{"formula": "Mo2RuAl9 intermetallic", "sg": "P312, No. 149", "xc": "PBEsol", "electrical resistivity at 300 K [micro-ohm cm]": 59.1}
{"formula": "SmNiZn2 intermetallic", "sg": "Cmcm, No. 63", "xc": "r2SCAN", "electrical resistivity at 300 K [micro-ohm cm]": 30.1}
{"formula": "TiVW2 intermetallic", "sg": "Cmmm, No. 65", "xc": "PBEsol", "electrical resistivity at 300 K [micro-ohm cm]": 16.1}
{"formula": "yttrium iridium boride YIr3B2", "sg": "P6/mmm, No. 191", "xc": "PBEsol with spin–orbit coupling", "electrical resistivity at 300 K [micro-ohm cm]": 51.0}
{"formula": "HoTaB4", "sg": "P6/mmm", "xc": "r2SCAN", "electrical resistivity at 300 K [micro-ohm cm]": 8.0}
{"formula": "TiPt5P", "sg": "P4/mmm", "xc": "PBEsol", "electrical resistivity at 300 K [micro-ohm cm]": 61.1}
{"formula": "TiFePt2 intermetallic", "sg": "I4/mmm, No. 139", "xc": "PBEsol", "electrical resistivity at 300 K [micro-ohm cm]": 13.0}
{"formula": "NiAs-type BiRh", "xc": "PBEsol with spin–orbit coupling", "electrical resistivity at 300 K [micro-ohm cm]": 32.0}
{"formula": "CoNi3Be5 intermetallic", "sg": "I4mm, No. 107", "xc": "PBEsol", "electrical resistivity at 300 K [micro-ohm cm]": 10.6}
{"formula": "ZnAl3 intermetallic", "sg": "C2/m, No. 12", "xc": "PBEsol", "electrical resistivity at 300 K [micro-ohm cm]": 3.9}
{"formula": "hafnium scandium boride HfScB4", "sg": "P6/mmm, No. 191", "xc": "r2SCAN", "electrical resistivity at 300 K [micro-ohm cm]": 7.5}
{"formula": "LaZnAl", "sg": "Ima2", "xc": "r2SCAN", "remark": "doubtful", "electrical resistivity at 300 K [micro-ohm cm]": 65.3}
{"formula": "LaGa2Al2 intermetallic", "sg": "I4/mmm, No. 139", "xc": "r2SCAN", "electrical resistivity at 300 K [micro-ohm cm]": 21.0}
{"formula": "molybdenum mononitride", "sg": "R3m, No. 160", "xc": "r2SCAN", "electrical resistivity at 300 K [micro-ohm cm]": 23.2}
{"formula": "Y6ScSe8", "sg": "Fm-3m", "xc": "r2SCAN", "electrical resistivity at 300 K [micro-ohm cm]": 38.0}
{"formula": "YHfCu4 intermetallic", "sg": "P4/mmm, No. 123", "xc": "r2SCAN", "electrical resistivity at 300 K [micro-ohm cm]": 22.9}
{"formula": "HgSb2", "sg": "P-3m1", "xc": "r2SCAN", "electrical resistivity at 300 K [micro-ohm cm]": 35.0}
{"formula": "scandium titanium nitride Sc2Ti2N3", "sg": "C2/m, No. 12", "xc": "r2SCAN", "electrical resistivity at 300 K [micro-ohm cm]": 44.0}
{"formula": "vanadium ruthenium silicide V5RuSi2", "sg": "P-4m2, No. 115", "case": "keeping the V5RuGe2 lattice", "xc": "r2SCAN", "electrical resistivity at 300 K [micro-ohm cm]": 59.5}
{"formula": "Sc2AsSe", "sg": "P4/mmm, No. 123", "xc": "r2SCAN", "electrical resistivity at 300 K [micro-ohm cm]": 20.6}
{"formula": "Fe3Al13", "sg": "R3c", "xc": "r2SCAN", "electrical resistivity at 300 K [micro-ohm cm]": 187.1}
{"formula": "calcium ruthenium arsenide CaRu2As2", "sg": "I4/mmm, No. 139", "xc": "r2SCAN", "electrical resistivity at 300 K [micro-ohm cm]": 22.0}
{"formula": "PdAl3 intermetallic", "sg": "P2_1/m, No. 11", "xc": "r2SCAN", "electrical resistivity at 300 K [micro-ohm cm]": 11.9}
{"formula": "face-centered cubic platinum", "xc": "PBEsol", "electrical resistivity at 300 K [micro-ohm cm]": 7.7, "experiment": "resistivity 9.8 μΩ cm (293 K, conductivity)"}
{"formula": "HfRuIrIn intermetallic", "sg": "F-43m, No. 216", "xc": "PBEsol with spin–orbit coupling", "electrical resistivity at 300 K [micro-ohm cm]": 15.0}
{"formula": "Ti4CSb2P", "sg": "P-3m1", "xc": "PBEsol", "electrical resistivity at 300 K [micro-ohm cm]": 53.0}
{"formula": "NdCuAl3", "sg": "I4mm", "xc": "r2SCAN", "electrical resistivity at 300 K [micro-ohm cm]": 12.0}
{"formula": "A15 IrV3", "sg": "Pm-3n, No. 223", "xc": "r2SCAN", "electrical resistivity at 300 K [micro-ohm cm]": 17.0}
{"formula": "C49 titanium disilicide", "sg": "Cmcm, No. 63", "xc": "r2SCAN", "electrical resistivity at 300 K [micro-ohm cm]": 17.0, "experiment": "resistivity 60 μΩ cm (C49)"}
{"formula": "VNb2CN2", "sg": "Cm, No. 8", "xc": "PBEsol", "electrical resistivity at 300 K [micro-ohm cm]": 27.9}
{"formula": "AgPdCuSn intermetallic", "sg": "I-4m2, No. 119", "xc": "r2SCAN", "electrical resistivity at 300 K [micro-ohm cm]": 10.5}
{"formula": "ScIrSn intermetallic", "sg": "F-43m, No. 216", "xc": "PBEsol", "electrical resistivity at 300 K [micro-ohm cm]": 60.7}